DFT results

Q: What does HSE06 + spin-orbit coupling give for an InAsP (P content 93.75%)/InAsP (P content 12.5%) heterostructure on InAs(001)?
A: The conduction band offset (InAs0.875P0.125 relative to InAs0.0625P0.9375) is -0.376 eV, the valence band offset (InAs0.0625P0.9375 relative to InAs0.875P0.125) is -0.189 eV, the computed band gap Eg of InAs0.0625P0.9375 is 0.947 eV and the computed band gap Eg of InAs0.875P0.125 is 0.382 eV.